DFT results

Crystal  Symmetry  Method  Result
La2SiO2  I4/mmm  r2SCAN meta-GGA  unit cell volume 222.5 Å³; number of atoms in the cell 10; volume per atom 22.25 Å³
NaInTe2  I4/mcm  revPBE+D3  unit cell volume 465.4 Å³; number of formula units Z 4